First-principles data

Crystal & Space group & Case & Method & Remark & Result \\
\hline
Ca5MnSe6 & C2/m & - & r2SCAN+rVV10 & - & energy above hull 33 meV/atom; cohesive energy 4.63 eV/atom; density 4.07 g/cm³ \\
La3Li2Sn2 & Immm & -2.4% biaxial strain in the (001) plane & PET-MAD-S 1.6 (machine-learned potential) & - & volume 28.4 Å³/atom \\
HfO2 (001) (tetragonal zirconia type)–Cu (111) interface & - & - & r2SCAN+rVV10 with HSE06 band edges & - & electron barrier 1.75 eV \\
V2MoMn3 & No. 123 & - & r²SCAN & - & nearest neighbours (V–Mn) 2.57 Å; nearest neighbours (Mo–Mn) 2.64 Å \\
Cu3TiO4 & No. 12 & - & r2SCAN+U & - & shear modulus 36.8 GPa; Young's modulus 99.1 GPa; Poisson ratio 0.35; density 5.29 g/cm³; hydrostatic bulk modulus 74.5 GPa; universal anisotropy index 5.9 \\
Y2CuGe4O12 & No. 2 & - & HSE & the magnetic order is undecided & largest atomic moment 0.78 μB; magnetisation 0.05 T; lead of parallel spins over the best other order 0.0 meV per magnetic atom \\
Sr6Ca2YO9 & R-3 & - & r2SCAN+rVV10 & - & bulk modulus 108 GPa \\
Cu2ZnGeTe3S & No. 8 & - & HSE06 + SOC & - & undoped carriers of each sign (300 K) 1.7e+15 per cm³; undoped carriers of each sign (600 K) 3e+17 per cm³; undoped carriers of each sign (900 K) 2.5e+18 per cm³ \\